Simulation summary

formula  space group  method  average interband dielectric loss factor ε″ over the 800–2500 nm band
palladium aluminum silicide Pd7Al2Si2  #44  r2SCAN  39
SrPtSn2  P21/m  r2SCAN  23
hafnium cobalt silicide HfCoSi3  #65  r2SCAN  25
Y3PdIn3Ge2  P-62m  r2SCAN  23
CaLa2Zn  P4/mmm  r2SCAN  38
yttrium cobalt silicide Y3Co2Si7  #65  r2SCAN  26
CaSnSb2  I4/mcm  r2SCAN+rVV10  11
Mg-Hf-Rh-Ga compound Mg2HfRh4Ga  #123  r2SCAN  27